First-principles data

r²SCAN gives Mg3Pt17Ga4 (space group Pmmm) a unit cell volume (24 atoms) of 360.2 Å³.
r²SCAN gives monoclinic Ge₂HfO₈Zr (space group C2/m, #12) a unit cell volume of 272.2 Å³, a number of formula units Z of 2 and a volume per atom of 11.34 Å³.
PBE+SOC predicts that simple cubic Bi has a unit cell volume (1 atom) of 36.04 Å³ and a volume per atom of 36.04 Å³.
r²SCAN gives L10 FePd a unit cell volume of 27.43 Å³ and a number of atoms in the cell of 2.
r²SCAN predicts that monoclinic B₈Ni (space group Pm, #6) has a unit cell volume (63 atoms) of 491.4 Å³ and a volume per atom of 7.800 Å³.
PBEsol predicts that Sr6RhSb2 (space group P-62m) has a unit cell volume (Z = 1) of 302.3 Å³.
r²SCAN predicts that tetragonal AlMnSi (space group P4/nmm, #129) has a unit cell volume (Z = 2) of 83.58 Å³.
PBEsol predicts that orthorhombic Ag₂Pd (space group Pnma, #62) has a unit cell volume of 193.0 Å³, a number of formula units Z of 4 and a volume per atom of 16.08 Å³.